{"formula": "Hf2Ti2O", "sg": "P-3m1, #164", "case": "using the Hf2Zr2O cell parameters", "xc": "PBEsol", "lowest zone-center optical phonon frequency (negative if imaginary) [1/cm]": 57.13}
{"formula": "ordered CoSbSe0.25S0.75", "sg": "R3, #146", "xc": "SevenNet-0 (machine-learned potential)", "lowest zone-center optical phonon frequency (negative if imaginary) [1/cm]": 68.50}
{"formula": "2H-tin(IV) sulfide", "case": "+1.6% biaxial strain parallel to (10-10), zero out-of-plane strain", "xc": "r2SCAN+D3(BJ)", "lowest zone-center optical phonon frequency (negative if imaginary) [1/cm]": 199.5}
{"formula": "Mg3GeN", "sg": "Pm-3m, #221", "xc": "HSE06", "lowest zone-center optical phonon frequency (negative if imaginary) [1/cm]": 165.9}
{"formula": "CdMg3ZnS2Te3", "sg": "Cm", "case": "-1.6% biaxial strain in the (001) plane", "xc": "r²SCAN", "lowest zone-center optical phonon frequency (negative if imaginary) [1/cm]": 43.66, "average electronic part of the relative permittivity": 5.425, "long-wavelength refractive index n∞ averaged over polarisation directions": 2.329}
{"formula": "ordered Cs0.5Rb0.5Br", "sg": "R-3m, #166", "xc": "r²SCAN", "lowest zone-center optical phonon frequency (negative if imaginary) [1/cm]": 53.95, "average electronic part of the relative permittivity": 2.433, "long-wavelength refractive index n∞ averaged over polarisation directions": 1.560, "double refraction (ne − no)": 0.003}
{"formula": "CuSnSb2", "sg": "I-42d, #122", "xc": "PET-OMAD-S (machine-learned potential)", "lowest zone-center optical phonon frequency (negative if imaginary) [1/cm]": 34.58}
{"formula": "Hf2S (dihafnium sulfide)", "sg": "P63/mmc, #194", "xc": "HSE03", "lowest zone-center optical phonon frequency (negative if imaginary) [1/cm]": 80.36}
{"formula": "Mg2Y3Sc", "sg": "P4/mmm, #123", "xc": "MACE-MPA-0 (machine-learned potential)", "lowest zone-center optical phonon frequency (negative if imaginary) [1/cm]": 69.04}
{"formula": "CsKSe", "sg": "F-43m", "xc": "PET-OMat-S+D3(BJ) (machine-learned potential)", "lowest zone-center optical phonon frequency (negative if imaginary) [1/cm]": 87.51}
{"formula": "YZrLi2", "sg": "Fm-3m", "xc": "rev-vdW-DF2", "lowest zone-center optical phonon frequency (negative if imaginary) [1/cm]": 148.2}
{"formula": "TaSiP2", "sg": "Amm2", "xc": "HSE06", "lowest zone-center optical phonon frequency (negative if imaginary) [1/cm]": 137.4}
{"formula": "TlPS2Se2", "sg": "C2, #5", "xc": "PET-OMAD-S+D3(BJ) (machine-learned potential)", "lowest zone-center optical phonon frequency (negative if imaginary) [1/cm]": 45.77, "average lattice thermal conductivity at 300 K [W/m-K]": 0.803, "orientation-averaged phonon thermal conductivity at 300 K for isotopically pure material [W/m-K]": 0.809}
{"formula": "ordered Cs3TeSe0.5S0.5", "sg": "P3, #143", "xc": "r²SCAN", "lowest zone-center optical phonon frequency (negative if imaginary) [1/cm]": 39.80}
{"formula": "HfTi2IrAu2Al3", "sg": "Amm2, #38", "xc": "PBEsol", "lowest zone-center optical phonon frequency (negative if imaginary) [1/cm]": 87.35, "dimensionless electron–phonon coupling λel-ph": 0.374, "electronic mean free path ℓ at 300 K [nm]": 3.517}
{"formula": "Bi2O2S (bismuth oxysulfide)", "sg": "P-3m1, #164", "case": "(0001) in-plane biaxial strain of +2%", "xc": "r²SCAN", "lowest zone-center optical phonon frequency (negative if imaginary) [1/cm]": 61.76}